Computed values

formula & space group & method & remark & result & expt. \\
\hline
C4H12I4PtS2 & P21/c & r²SCAN+rVV10 & - & energy above hull 13 meV/atom; cohesive energy 3.56 eV/atom; density 3.97 g/cm³; formation energy with spin-orbit coupling -0.209 eV/atom & - \\
ScTc2O8Cl & P-3m1, No. 164 & r2SCAN & - & energy above hull 9 meV/atom; cohesive energy 5.23 eV/atom; density 3.49 g/cm³ & - \\
NaSrTiF6 & P212121 & r²SCAN+U & - & energy above hull 14 meV/atom; density 3.41 g/cm³ & - \\
Fe6O7F5 & C2, No. 5 & r²SCAN+U & - & energy above hull 51 meV/atom; density 4.58 g/cm³ & - \\
Sc2OSe2 & C2/m, No. 12 & r2SCAN & - & energy above hull 44 meV/atom; cohesive energy 5.75 eV/atom; density 4.32 g/cm³ & - \\
KGdHgSe3 & Cmcm & r²SCAN+rVV10 & - & energy above hull 32 meV/atom; cohesive energy 3.74 eV/atom; density 6.19 g/cm³; formation energy with spin-orbit coupling -1.410 eV/atom & - \\
Cu2Ga2Se3S & C2, No. 5 & r2SCAN & - & energy above hull 4 meV/atom; cohesive energy 3.61 eV/atom; density 5.30 g/cm³ & - \\
SrAg2SnSe2S2 & C2, No. 5 & r²SCAN+rVV10 & - & energy above hull 25 meV/atom; cohesive energy 3.75 eV/atom; density 5.36 g/cm³; formation energy with spin-orbit coupling -0.833 eV/atom & - \\
OsSe2 (osmium diselenide) & C2/m, No. 12 & r²SCAN+rVV10 & - & energy above hull 66 meV/atom; cohesive energy 4.89 eV/atom; density 9.18 g/cm³; formation energy with spin-orbit coupling -0.214 eV/atom & OsSe2 (Pa-3): cohesive energy 4.42 eV per atom (heats of formation); OsSe2 (cubic, Pa-3): formation enthalpy -120.1 kJ/mol (298 K) \\
FrNaBr2 & P4/nmm & r²SCAN+rVV10 & - & energy above hull 47 meV/atom; density 4.45 g/cm³; formation energy with spin-orbit coupling -1.847 eV/atom & - \\
PbPa2Se6 & P-31m, No. 162 & r²SCAN+rVV10 & - & energy above hull 43 meV/atom; cohesive energy 4.94 eV/atom; density 6.77 g/cm³; formation energy with spin-orbit coupling -1.261 eV/atom & - \\
C12H28N4O2P2 & P-1, No. 2 & r²SCAN+rVV10 & - & energy above hull 160 meV/atom; cohesive energy 4.19 eV/atom; density 1.32 g/cm³ & - \\
Fe2TiGa & P4/mmm, No. 123 & r2SCAN & - & energy above hull 93 meV/atom; cohesive energy 4.41 eV/atom; density 7.31 g/cm³ & - \\
Rb6Mn3Cl14 & P3, No. 143 & r²SCAN+U+rVV10 & - & energy above hull 60 meV/atom; density 2.68 g/cm³ & - \\
Cs4(O2)F3 & C2/c, No. 15 & r²SCAN+rVV10 & - & energy above hull 58 meV/atom; cohesive energy 3.50 eV/atom; density 4.62 g/cm³ & - \\
C12H8CoN4O2 & P21/c, No. 14 & r²SCAN+rVV10 & - & energy above hull 242 meV/atom; cohesive energy 5.32 eV/atom; density 1.80 g/cm³ & - \\
CaLa2RuO6 & P21/c & r2SCAN & - & energy above hull 8 meV/atom; cohesive energy 6.23 eV/atom; density 6.25 g/cm³ & - \\
AcMn2SnO6 & P1, No. 1 & r²SCAN+U & - & energy above hull 93 meV/atom; density 7.08 g/cm³; formation energy with spin-orbit coupling -2.404 eV/atom & - \\
CdNiGa4O8 & R3m & r²SCAN+U & - & energy above hull 51 meV/atom; density 6.34 g/cm³ & - \\
Sr3SbN & P63/mmc & r²SCAN+rVV10 & - & energy above hull 28 meV/atom; cohesive energy 3.83 eV/atom; density 4.70 g/cm³; formation energy with spin-orbit coupling -1.141 eV/atom & - \\
Na3Tl3PuBr8 & R-3m, No. 166 & r²SCAN+rVV10 & - & energy above hull 87 meV/atom; cohesive energy 3.16 eV/atom; density 5.33 g/cm³; formation energy with spin-orbit coupling -1.376 eV/atom & - \\
Sr3Si2B6O16 & P-1, No. 2 & r2SCAN & - & energy above hull 0.0 meV/atom; cohesive energy 6.57 eV/atom; density 3.72 g/cm³ & - \\
RbInHfF6 & P-31c, No. 163 & r2SCAN & - & energy above hull 71 meV/atom; cohesive energy 4.99 eV/atom; density 4.99 g/cm³; formation energy with spin-orbit coupling -3.343 eV/atom & - \\
Mg2Mn3O7 & P-1, No. 2 & r²SCAN+U & - & energy above hull 51 meV/atom; density 4.23 g/cm³ & - \\
Cs3TmAc2Se6 & C2/m, No. 12 & r²SCAN+rVV10 & 4f levels left out & energy above hull 19 meV/atom; density 5.79 g/cm³; formation energy with spin-orbit coupling -2.046 eV/atom & - \\
Tl3Re2NBr10 & I4/mmm, No. 139 & r²SCAN+rVV10 & - & energy above hull 10 meV/atom; cohesive energy 3.31 eV/atom; density 6.26 g/cm³; formation energy with spin-orbit coupling -0.599 eV/atom & - \\
Y5Zr3 & Cmmm, No. 65 & r2SCAN & - & energy above hull 171 meV/atom; cohesive energy 4.54 eV/atom; density 5.22 g/cm³ & - \\
FeGaF5 & Immm, No. 71 & r²SCAN+U & - & energy above hull 27 meV/atom; density 4.12 g/cm³ & - \\
Sr2AuP & P21/m & r²SCAN+rVV10 & - & energy above hull 37 meV/atom; cohesive energy 3.87 eV/atom; density 6.10 g/cm³; formation energy with spin-orbit coupling -1.045 eV/atom & - \\
Tl2SnTeS5 & Cmc21 & r²SCAN+rVV10 & - & energy above hull 41 meV/atom; cohesive energy 3.22 eV/atom; density 5.67 g/cm³; formation energy with spin-orbit coupling -0.284 eV/atom & - \\
RbY5Po8 & C2/m & r²SCAN+rVV10 & - & energy above hull 18 meV/atom; cohesive energy 4.35 eV/atom; density 6.77 g/cm³; formation energy with spin-orbit coupling -1.228 eV/atom & - \\
C7H5AgN2 & P21/c & r²SCAN+rVV10 & - & energy above hull 209 meV/atom; cohesive energy 5.18 eV/atom; density 2.52 g/cm³ & - \\